| Crystal | Symmetry | System | Functional | Average lattice thermal conductivity at 300 K (r2SCAN+rVV10) [W/(m·K)] | Lattice thermal conductivity along the least conductive direction at 300 K (BTE, r2SCAN) [W/(m·K)] | Ratio of maximum to minimum directional lattice thermal conductivity at 300 K from the Boltzmann transport equation with the r2SCAN functional | Mean ratio of phonon line width to phonon frequency at 300 K (DFT-BTE, r2SCAN) [%] | Relative coherence contribution to the lattice thermal conductivity at 300 K (BTE, r2SCAN) [%] |
|---|---|---|---|---|---|---|---|---|
| triclinic CsAg3Hg2SnAs4Se12 | P1 | temperature: 300 | Boltzmann equation in r²SCAN+rVV10 | 0.23 | 0.21 | 1.19 | 6.53 | 58.28 |